Simulation summary

Na3ScCl6 (R3) by PBEsol -> cell volume per atom 24.4 Å3/atom
C4H14F4N2Si (P2_1/c) by r2SCAN+rVV10 -> energy above the convex hull 49 meV/atom, energy of cohesion 4.18 eV atom⁻¹, volumetric mass density 1.65 g/cm3
Ca2Au4In3 (Cmce) by r2SCAN -> bare Drude plasma energy 4.59 eV, minimum unscreened plasma energy over polarizations 4.27 eV, lowest bulk plasmon energy 10.92 eV, −ε1/ε2 at 633 nm 1.2, solar energy absorption of an opaque layer 25 %, visible light transmission (VLT) through a 10 nm film 30 %
Y2Cu2Te (P-6m2) by r2SCAN -> relative increase in electrical resistivity with temperature at 300 K 0.35 % per K, volume resistivity at 77 K 9.1 uOhm cm, 8 nm wire resistivity at 300 K along the best of three axes 46 uOhm cm, electronic mean free path λ at T = 300 K weighted by contribution to the current 5.0 nm, Drude relaxation time at 300 K 9.9 fs, electronic contribution to the thermal conductivity at 300 K (Wiedemann–Franz law) 16 W m⁻¹ K⁻¹